DFT results

At the r2SCAN level, Ru2Sn13 (space group P-1, no. 2) shows a mean Bader basin volume (Ru) of 20.6 Å³ and a mean Bader basin volume (Sn) of 26.3 Å³. According to r²SCAN+U, BaMnO7P2 (space group P-1, no. 2) has a mean Bader basin volume (Ba) of 23.7 Å³, a mean Bader basin volume (Mn) of 11.1 Å³, a mean Bader basin volume (P) of 2.8 Å³ and a mean Bader basin volume (O) of 15.1 Å³. According to r2SCAN, NbNi2Ti (space group P4/mmm, no. 123) has a mean Bader basin volume (Ti) of 9.2 Å³, a mean Bader basin volume (Nb) of 15.4 Å³ and a mean Bader basin volume (Ni) of 15.2 Å³. According to r2SCAN, CoScSi2 (space group Pnma, no. 62) has a mean Bader basin volume (Sc) of 10.1 Å³, a mean Bader basin volume (Co) of 13.7 Å³ and a mean Bader basin volume (Si) of 15.8 Å³. At the r2SCAN level, Al2Ga3Hf3 (space group Cmcm, no. 63) shows a mean Bader basin volume (Hf) of 16.3 Å³, a mean Bader basin volume (Ga) of 22.7 Å³ and a mean Bader basin volume (Al) of 11.7 Å³. At the r2SCAN level, HfV2Ga4 (space group I4/mmm) shows a mean Bader basin volume (Hf) of 15.3 Å³, a mean Bader basin volume (V) of 11.7 Å³ and a mean Bader basin volume (Ga) of 17.2 Å³. At the r2SCAN level, TiMo2Cr2 (space group Cmcm) shows a mean Bader basin volume (Ti) of 10.2 Å³, a mean Bader basin volume (Mo) of 17.1 Å³ and a mean Bader basin volume (Cr) of 13.2 Å³. According to r2SCAN, CuRh5Sc4 (space group P4/mmm, no. 123) has a mean Bader basin volume (Sc) of 9.9 Å³, a mean Bader basin volume (Rh) of 21.1 Å³ and a mean Bader basin volume (Cu) of 11.8 Å³. At the r2SCAN level, Cu3O12Sn4Sr (space group Im-3, no. 204) shows a mean Bader basin volume (Sr) of 14.7 Å³, a mean Bader basin volume (Cu) of 10.2 Å³, a mean Bader basin volume (Sn) of 9.7 Å³ and a mean Bader basin volume (O) of 12.0 Å³. At the r2SCAN level, As2K6O23U5 (space group P2_1/c, no. 14) shows a mean Bader basin volume (K) of 20.3 Å³, a mean Bader basin volume (U) of 14.4 Å³, a mean Bader basin volume (As) of 8.3 Å³ and a mean Bader basin volume (O) of 16.8 Å³. According to r2SCAN, Ni2TeTh2 (space group C2/m, no. 12) has a mean Bader basin volume (Th) of 24.4 Å³, a mean Bader basin volume (Ni) of 17.4 Å³ and a mean Bader basin volume (Te) of 38.7 Å³. According to r²SCAN+rVV10, La2Na3S6Sm (space group C2/m, no. 12) has a mean Bader basin volume (Na) of 9.5 Å³, a mean Bader basin volume (La) of 20.9 Å³, a mean Bader basin volume (Sm) of 17.8 Å³ and a mean Bader basin volume (S) of 34.3 Å³. According to r²SCAN+rVV10, As2Se6Te (space group C2/m, no. 12) has a mean Bader basin volume (As) of 16.3 Å³, a mean Bader basin volume (Te) of 21.0 Å³ and a mean Bader basin volume (Se) of 27.5 Å³. According to r2SCAN, Au2In8Ir3 (space group Cmmm, no. 65) has a mean Bader basin volume (Ir) of 22.5 Å³, a mean Bader basin volume (Au) of 25.5 Å³ and a mean Bader basin volume (In) of 19.0 Å³. At the r2SCAN level, Ga5InNi2 (space group Immm, no. 71) shows a mean Bader basin volume (Ni) of 14.2 Å³, a mean Bader basin volume (In) of 20.2 Å³ and a mean Bader basin volume (Ga) of 15.4 Å³. At the r2SCAN level, Cr9Mn3S16 (space group R3m, no. 160) shows a mean Bader basin volume (Mn) of 13.9 Å³, a mean Bader basin volume (Cr) of 10.2 Å³ and a mean Bader basin volume (S) of 23.9 Å³. At the r2SCAN level, ZrTi5Pd6 (space group Cmmm) shows a mean Bader basin volume (Zr) of 13.9 Å³, a mean Bader basin volume (Ti) of 11.0 Å³ and a mean Bader basin volume (Pd) of 20.4 Å³. According to r2SCAN, Ta2Rh3 (space group Fdd2) has a mean Bader basin volume (Ta) of 13.2 Å³ and a mean Bader basin volume (Rh) of 16.9 Å³. According to r2SCAN, GaNi9Ta2 (space group P4/mmm, no. 123) has a mean Bader basin volume (Ta) of 12.3 Å³, a mean Bader basin volume (Ni) of 11.6 Å³ and a mean Bader basin volume (Ga) of 11.5 Å³. At the r2SCAN level, CoGe2Ti2 (space group C2/m, no. 12) shows a mean Bader basin volume (Ti) of 10.8 Å³, a mean Bader basin volume (Co) of 14.4 Å³ and a mean Bader basin volume (Ge) of 18.7 Å³. According to r2SCAN, Gd3Ge13Os4 (space group Pm-3n, no. 223) has a mean Bader basin volume (Gd) of 17.0 Å³, a mean Bader basin volume (Os) of 20.4 Å³ and a mean Bader basin volume (Ge) of 18.4 Å³. According to r2SCAN, HfSc2Zr (space group R3m, no. 160) has a mean Bader basin volume (Sc) of 15.2 Å³, a mean Bader basin volume (Hf) of 32.3 Å³ and a mean Bader basin volume (Zr) of 31.2 Å³. At the r2SCAN level, Al3La2Pt (space group P6_3/mmc, no. 194) shows a mean Bader basin volume (La) of 22.8 Å³, a mean Bader basin volume (Pt) of 33.1 Å³ and a mean Bader basin volume (Al) of 16.4 Å³. At the r2SCAN level, Ge2LaNb2 (space group I4/mmm, no. 139) shows a mean Bader basin volume (La) of 21.7 Å³, a mean Bader basin volume (Nb) of 18.3 Å³ and a mean Bader basin volume (Ge) of 23.1 Å³.